Sr<sub>3</sub>In<sub>2</sub>P<sub>4</sub> [Pnnm] / r2SCAN+rVV10 / indium 5s occupation number per atom 1.0 / normalized first moment of the occupied In 5s projected density of states about the VBM -6.18 eV / indium 5p occupation number per atom 1.8 / phosphorus 3p occupation number per atom 4.4 / normalized first moment of the occupied P 3p projected density of states about the VBM -1.83 eV
Fe<sub>2</sub>Al<sub>5</sub>Ge<sub>3</sub> [Amm2] / DFT-r2SCAN / mass density 4.67 g/cm³ / formation energy with respect to competing phases 57 meV atom⁻¹ / atomisation energy per atom 4.00 eV atom⁻¹ / total DOS at the Fermi energy 0.10 per eV per atom
Pmn21 AgCd2GaS4(100) on P21/c PrCuS2(001) / r2SCAN+rVV10 / ideal work of separation 1.03 J/m^2 / minimum atom–atom distance between film and substrate 2.29 Å / interface dipole 0.24 eV
BaMgF<sub>6</sub> [C2/m] / DFT-r2SCAN / ratio of bulk to shear moduli (K/G) 2.79 / longitudinal wave velocity 4.58 km s⁻¹ / transverse acoustic velocity 2.26 km s⁻¹ / v<sub>m</sub> 2.53 km s⁻¹ / Debye temperature θ<sub>D</sub> 309 K / κ<sub>ph</sub>,min 0.85 W/m·K
NaPO3NH3 [P63], O on N's site, in equilibrium with the phases into which the crystal would decompose / r2SCAN with HSE06 band edges / midgap formation energy 1.58 eV
ZrMnCu<sub>4</sub> [F-43m] / DFT-r2SCAN / zz component of the Zr electric-field-gradient tensor in its principal axis system 0.00 ×10²¹ V/m² / zz component of the Mn electric-field-gradient tensor in its principal axis system 0.00 ×10²¹ V/m² / zz component of the Cu electric-field-gradient tensor in its principal axis system -3.91 ×10²¹ V/m² / EFG asymmetry parameter η at the Cu site 0.00 / absolute value of eQV_zz/h at the copper nucleus 20.8 MHz / Cu NQR frequency ν<sub>NQR</sub> (highest line) 10.4 MHz
natrotantite (Na<sub>2</sub>Ta<sub>4</sub>O<sub>11</sub>) / DFT-r2SCAN / root-mean-square displacement of sodium along the c axis at 298 K 0.152 Å / 298 K rms displacement ⟨u_⊥c²⟩^(1/2) of sodium atoms 0.133 Å / root-mean-square displacement of tantalum along the c axis at 298 K 0.060 Å / 298 K rms displacement ⟨u_⊥c²⟩^(1/2) of tantalum atoms 0.067 Å / root-mean-square displacement of oxygen along the c axis at 298 K 0.081 Å / 298 K rms displacement ⟨u_⊥c²⟩^(1/2) of oxygen atoms 0.085 Å
NaCeCu<sub>2</sub>F<sub>8</sub> [I422] / r2SCAN+U / VB1–VB2 splitting in the spin channel of the VBM 1.96 eV
YPt<sub>2</sub>O<sub>4</sub> [I4<sub>1</sub>/a] / DFT-r2SCAN / real part of the relative permittivity at 633 nm 2.2 / absorptive part ε<sub>2</sub> of the complex permittivity for 633 nm light 1.8
Mg2Zr5O12 [P-1] / DFT-r2SCAN / formation energy -3.5 eV atom⁻¹
KCaP3O9 [Pnma] / DFT-r2SCAN / computed direct gap E<sub>g</sub>^dir 6.17 eV
melt-quenched amorphous Al<sub>0.5</sub>Si<sub>0.24</sub>Zr<sub>0.14</sub>Hf<sub>0.12</sub>O<sub>x</sub>N<sub>y</sub> (N/(N+O) = 0.09) / r2SCAN+rVV10 (remark: a learned potential made the glass) / ρ 4.14 g/cm³
MgNbPt6 [P4/mmm] / DFT-r2SCAN / imaginary part of the interband dielectric function at 3 eV 26 / imaginary part of the interband dielectric function at 5 eV 7.0
Mg<sub>24</sub>Zn<sub>7</sub>MoTe<sub>32</sub> [P-42m] / r2SCAN+rVV10 (remark: the magnetic order is undecided) / largest atom-resolved magnetic moment 2.80 μ_B / volume magnetization μ<sub>0M</sub> 0.02 T / energy gain of the FM state over the most stable alternative spin configuration 0.0 meV per magnetic atom
AuGeSiP3 [Cm], at 300 K / DFT-r2SCAN (remark: metallic, and in good metals electrons carry most of the heat; the lattice part leaves out scattering by electrons, so may be too high) / κ<sub>ph</sub> 7.4 W/m·K / lattice thermal conductivity κ<sub>pure</sub> of isotopically pure material 7.5 W/m·K / κ<sub>lat</sub> (grain size 100 nm) 3.4 W/m·K / thermal diffusivity due to phonons 4.1 mm²/s / C<sub>V</sub>/V 1.81 MJ/(m³ K) / anharmonic phonon linewidth as a percentage of phonon frequency (weighted by heat capacity) 1.4
ordered Mg<sub>0.4</sub>Cd<sub>0.6</sub>Te<sub>0.2</sub>S<sub>0.8</sub> [I-4m2], Ho<sub>Cd</sub> center, Wyckoff position 2a (0, 0, 0) / r2SCAN+rVV10 with HSE06 band edges (remark: 4f levels left out) / E(0/+1) - E<sub>VBM</sub> 1.73 eV / E<sub>CBM</sub> - E(0/+1) 0.04 eV
C<sub>26</sub>H<sub>22</sub>Bi<sub>2</sub>Br<sub>6</sub>S<sub>4</sub> [P-1] / r2SCAN+rVV10 shifted to the HSE06 gap / n<sub>∞</sub> 2.15 / high-frequency dielectric constant ε<sub>∞</sub> 4.62 / RI at 589 nm 2.39 / birefringence in the long-wavelength limit 0.593 / birefringence at 589 nm 0.953 / direct optical absorption onset E<sub>onset</sub> at 1 μm⁻¹ 2.76 eV
Rb<sub>2</sub>LaPuTe<sub>4</sub> [P2/m] / r2SCAN+rVV10 / effective mass of electrons along the crystallographic b axis 3.1 m₀
Sr<sub>3</sub>In<sub>3</sub>Ga<sub>2</sub> [Cmcm] / DFT-r2SCAN / imaginary part of the interband dielectric function at 0.5 eV 21 / imaginary part of the interband dielectric function at 0.75 eV 27 / imaginary part of the interband dielectric function at 1 eV 21 / imaginary part of the interband dielectric function at 1.25 eV 23 / imaginary part of the interband dielectric function at 1.5 eV 25 / imaginary part of the interband dielectric function at 2 eV 25
Hf<sub>3</sub>WO<sub>8</sub> [P2], V<sub>Hf</sub><sup>0</sup> center (site 1 of 3), supercell size: 24 atoms, reference: pure elements / r2SCAN+D3(BJ)-ATM (remark: doubtful: it includes the strain energy of another functional's geometry) / defect formation energy 3.6 eV
Y<sub>6</sub>P<sub>5</sub>S [C2/m] / DFT-r2SCAN / plasma energy 3.43 eV / root mean square (RMS) electron velocity on the Fermi surface 7.96 ×10⁵ m/s / figure of merit ρ<sub>0λ</sub> 33.7 ×10⁻¹⁶ Ω m² / minimum plasma energy ħω_p 3.36 eV / maximum plasma frequency 3.53 eV / ρ × λ (best axis) 31.7 ×10⁻¹⁶ Ω m²
LaCo2Sb2 [P4/nmm] / DFT-r2SCAN / incompressibility 107 GPa
Cs<sub>2</sub>NaInBr<sub>5</sub>Cl [I4mm] / DFT-PBEsol / average electronic part of the relative permittivity 3.353 / direction-averaged n(0) 1.831
Ca<sub>4</sub>PtBi [C2/c] / DFT-r2SCAN / reflectivity for light of wavelength 450 nm 36 % / reflectivity for light of wavelength 550 nm 36 % / reflectivity for light of wavelength 633 nm 34 % / reflectivity for light of wavelength 650 nm 35 %